Calculated properties

1. BaPtBi [#74]: r2SCAN+rVV10 electrons per atom (filled shells, Bi 6p) 3.9, band centre from the Fermi level (filled shells, Bi 6p) -1.98 eV
2. BaRu₂O₆ [#162], at 600 K: r2SCAN meta-GGA median speed (heat carriers along the worst direction) 1.7 km/s, median lifetime (heat carriers along the worst direction) 5.2 ps
3. Mn₃CrS₈ [#166]: r2SCAN+rVV10 largest spin moment within a sphere 2.90 μB
4. ordered W₀.₅Mo₀.₅O₃ [#160], conduction electrons: r2SCAN + SOC Seebeck coefficient at 300 K (doping 1e+18 per cm³) -614 μV/K, Seebeck coefficient at 300 K (doping 1e+19 per cm³) -416 μV/K, Seebeck coefficient at 300 K (doping 1e+20 per cm³) -218 μV/K, Seebeck coefficient at 300 K (doping 1e+21 per cm³) -72 μV/K
5. Zr4SnGe [P4/mcc]: r2SCAN meta-GGA reflectance (450 nm) 48 %, reflectance (550 nm) 48 %, reflectance (633 nm) 51 %, reflectance (650 nm) 52 %
6. Ba₄As₂S [#122]: r2SCAN + SOC valence spin splitting 0.00 meV, conduction spin splitting 0.00 meV
7. barium nickelate (BaNiO₃) [#194], temperature: 300: Boltzmann equation in PET-MAD, on a structure that the potential relaxed and DFT didn't mean lattice thermal conductivity at 300 K by the Boltzmann equation in a learned potential 18.04 W/(m K), lattice thermal conductivity in its best direction at 300 K by the Boltzmann equation in a learned potential 47.41 W/(m K), lattice thermal conductivity in its worst direction at 300 K by the Boltzmann equation in a learned potential 3.35 W/(m K), ratio of the best direction's lattice thermal conductivity to the worst's at 300 K by the Boltzmann equation in a learned potential 14.14, mean lattice thermal conductivity with one isotope of each element at 300 K by the Boltzmann equation in a learned potential 19.16 W/(m K), mean width of the phonons, as a share of their frequency, at 300 K by the Boltzmann equation in a learned potential 1.27 %
8. ZnO [P63mc]: PET-OMat-S (machine-learned potential) lowest optical phonon at the zone centre (negative if imaginary) 30.99 cm⁻¹
9. Rb₃AlH₆ [#225]: PET-OMat-S (machine-learned potential) bulk modulus 21 GPa
10. 2H-niobium disulfide [#194], Zn(Nb), 1 in 8: HISS+SOC (remark: doubtful: the cells may differ in a second way, such as a distortion that only some of them made, so their differences needn't come from the stated change) density of states within about 0.4 eV of the Fermi level 0.419 states/eV per atom
11. Zr₂S [#194], -0.75% uniaxial strain along [0001]: GFN1-xTB (tight binding) lowest optical phonon at the zone centre (negative if imaginary) 41.39 cm⁻¹
12. Ba₂Pd₇ [#166]: r2SCAN meta-GGA bulk modulus 98 GPa
13. Sb2PoSe2 [R3m]: r2SCAN+rVV10 formation energy -0.2 eV/atom
14. Ag₂NbO₃ [#51]: r2SCAN meta-GGA formation energy -1.7 eV/atom
15. Y₅Ru₂ [#15], V(Ru) (q = 0), Ru-rich: r2SCAN meta-GGA unrelaxed formation energy 1.70 eV, change of net moment 0.0 μB
16. Gd₃AlVS₇ [#173]: r2SCAN meta-GGA bulk modulus 65 GPa
17. BaCeS₃ [#62]: r2SCAN+rVV10 distance to the next conduction band 0.00 eV, hole mass 2.7 m_e, hole density of states mass 5.1 m_e, effective density of valence states at 300 K 2.9e+20 per cm³, distance to the next valence band 0.00 eV
18. Pd₁₂PtCu₆ [#148]: r2SCAN meta-GGA states at Fermi level with spin-orbit coupling 1.14 per eV per atom
19. LaTiNbIr₂ [#119]: r2SCAN meta-GGA reflectance (450 nm) 42 %, reflectance (550 nm) 53 %, reflectance (633 nm) 54 %, reflectance (650 nm) 54 %
20. In3GeO6 [Cmc21], at 300 K: r2SCAN meta-GGA cubic forces at classical thermal displacements percent of harmonic 20, four phonon percent of heat carrying phonons scattering 5, tunnelling percent of conductivity 11
21. ScNiZn₁₁ [#12]: r2SCAN meta-GGA mean Bader charge (Sc) 1.55 e, mean Bader charge (Ni) -0.46 e, mean Bader charge (Zn) -0.10 e
22. AlPSe₃S [#1]: r2SCAN+rVV10 shifted to the HSE06 gap refractive index at long wavelengths 2.45, electronic permittivity 5.99, refractive index at 589 nm 2.59, birefringence at long wavelengths 0.090, birefringence at 589 nm 0.097, onset of direct absorption at 1 per μm 3.05 eV
23. RaTe2 [I4/mcm]: r2SCAN+rVV10 energy above hull 9 meV/atom, cohesive energy 3.58 eV/atom, density 6.45 g/cm³, formation energy with spin-orbit coupling -1.349 eV/atom
24. BaLaNO [R3m], +1% biaxial strain in the (10-10) plane: PBEsol+D4 calculated smallest direct gap 0.961 eV